{"compound": "tetragonal Ag2KPSe4", "space_group": "I-42m", "method": "HSE06", "computed energy gap [eV]": 1.23}
{"compound": "orthorhombic Al2Pd5Ba", "space_group": "Immm", "method": "r²SCAN", "Re(ε) at 633 nm": -2.3, "absorptive part ε2 of the complex permittivity for 633 nm light": 21}
{"compound": "rhombohedral Zn6AuAg", "space_group": "R-3", "method": "r²SCAN", "interband imaginary permittivity ε″ at 3 eV": 15, "interband imaginary permittivity ε″ at 5 eV": 3.0}
{"compound": "Te(10-10)/KCl(100) heterojunction", "method": "r2SCAN+rVV10 with HSE06 band edges", "valence band offset (Te relative to KCl) [eV]": 2.87, "conduction band offset (Te relative to KCl) [eV]": -3.31}